First-principles data

Within DFT (r2SCAN), monoclinic Ca<sub>4</sub>Pd<sub>4</sub>Si<sub>3</sub>(001) [C2/c] (terminated by a half layer of Si, with CaPd beneath) is found to have a mean tensile surface stress (τ<sub>11</sub> + τ<sub>22</sub>)/2 of 1.0 N/m.
Within DFT (r2SCAN), trigonal Zr<sub>10</sub>Si<sub>7</sub>(0001) [P-31m] (terminated by a half layer of Zr, with Zr<sub>3</sub>Si<sub>3</sub> beneath) is found to have a mean tensile surface stress (τ<sub>11</sub> + τ<sub>22</sub>)/2 of 1.0 N/m.
tetragonal Ta<sub>3</sub>Pd<sub>2</sub>(103) [I4/mmm] (terminated by a half layer of Ta, with Ta and Pd beneath) was studied in DFT (r2SCAN), where its mean tensile surface stress (τ<sub>11</sub> + τ<sub>22</sub>)/2 equals 2.2 N/m.
Within DFT (r2SCAN), tetragonal Mg<sub>2</sub>CoRh<sub>5</sub>B<sub>2</sub>(100) [P4/mbm] (Rh-terminated, with Mg beneath) is found to have a mean tensile surface stress (τ<sub>11</sub> + τ<sub>22</sub>)/2 of 1.9 N/m.
Within DFT (r2SCAN), cubic Ta<sub>3</sub>Sb(110) [Pm-3n] (terminated by a half layer of Sb, with Ta beneath) is found to have a mean tensile surface stress (τ<sub>11</sub> + τ<sub>22</sub>)/2 of 3.0 N/m.
orthorhombic NaAlI<sub>4</sub>(100) [Pnma] (terminated by 2 I, with Na beneath) was studied in r2SCAN+rVV10, where its mean tensile surface stress (τ<sub>11</sub> + τ<sub>22</sub>)/2 equals 0.0 N/m.
The (110) surface of SnGe3Te4 [Pmn21] (ending in half a plane of Te over Ge) was studied in r2SCAN+rVV10, where its mean tensile surface stress (τ<sub>11</sub> + τ<sub>22</sub>)/2 equals 0.0 N/m.
Within r2SCAN+rVV10, the (010) surface of C3H9AsN6O4 [P-1] (ending in H over N) is found to have a mean tensile surface stress (τ<sub>11</sub> + τ<sub>22</sub>)/2 of 0.0 N/m.
Within DFT (r2SCAN), tetragonal Nb<sub>5</sub>Si<sub>3</sub>(112) [I4/mcm] (terminated by a half layer of Nb, with Nb beneath) is found to have a mean tensile surface stress (τ<sub>11</sub> + τ<sub>22</sub>)/2 of 1.7 N/m.
orthorhombic BaLaCuS<sub>3</sub>(101) [Pnma] (Ba-terminated, with S, S and S beneath) was studied in DFT (r2SCAN), where its mean tensile surface stress (τ<sub>11</sub> + τ<sub>22</sub>)/2 equals -0.1 N/m.
orthorhombic SrCa<sub>2</sub>Zn<sub>4</sub>(011) [Immm] (terminated by a half layer of Sr, with Zn beneath) was studied in DFT (r2SCAN), where its mean tensile surface stress (τ<sub>11</sub> + τ<sub>22</sub>)/2 equals 0.0 N/m.
Within DFT (r2SCAN), triclinic Zr<sub>6</sub>CuO(121) [P-1] (terminated by 2 Zr, with Zr<sub>2</sub>CuO beneath) is found to have a mean tensile surface stress (τ<sub>11</sub> + τ<sub>22</sub>)/2 of 1.2 N/m.
Within DFT (r2SCAN), rhombohedral InGaO<sub>2</sub>(01-12) [R-3m] (O-terminated, with InGa beneath) is found to have a mean tensile surface stress (τ<sub>11</sub> + τ<sub>22</sub>)/2 of 1.8 N/m.
The (01-15) surface of Ge2Se3 [R-3m] (ending in Se over Ge2Se) was studied in r2SCAN+rVV10, where its mean tensile surface stress (τ<sub>11</sub> + τ<sub>22</sub>)/2 equals 1.0 N/m.
Within r2SCAN+rVV10, monoclinic Ba<sub>3</sub>Al<sub>2</sub>Se<sub>6</sub>(11-1) [C2/c] (Se-terminated, with Ba beneath) is found to have a mean tensile surface stress (τ<sub>11</sub> + τ<sub>22</sub>)/2 of 0.3 N/m.
CsCl-type ZrRu(111) (terminated by a half layer of Ru, with Zr beneath) was studied in DFT (r2SCAN), where its mean tensile surface stress (τ<sub>11</sub> + τ<sub>22</sub>)/2 equals 2.6 N/m.